alpha-alumina [R-3c], hydrogen interstitial
functional: r2SCAN with HSE06 band edges
zero-phonon line energy E_ZPL for capture of a hole by the defect with charge -1: 5.09 eV
Franck-Condon shift d_FC for capture of a hole by a center of charge -1: 2.26 eV
⟨ħω⟩ (h⁺ capture, initial q = -1): 67 meV
Huang–Rhys factor (lower bound) for hole capture in the -1 charge state: 33.5
classical hole capture barrier (q = -1): 0.89 eV
luminescence peak if a centre of charge -1 captures a hole radiatively: 2.84 eV

Bi2O3(010) with a Si2N2O(110) overlayer
functional: r2SCAN+rVV10 with HSE06 band edges
band offset VBM(Si2N2O) − VBM(Bi2O3): -0.998 eV
band offset CBM(Si2N2O) − CBM(Bi2O3): 2.59 eV

CuKS4U [P-1]
functional: DFT (r2SCAN)
formation energy per atom: -1.24 eV atom⁻¹

B2Fe5Ni [I4/mcm], u: 6.6, double counting: fixed, bands: r2scan, kelvin: 600
functional: r2SCAN+DMFT at 600 K with U = 6.6 eV and a fixed double counting
magnetic-ion contribution to the states at the poorer edge of the DMFT gap (0 if there is no gap or a wide band sets it): 0.00 %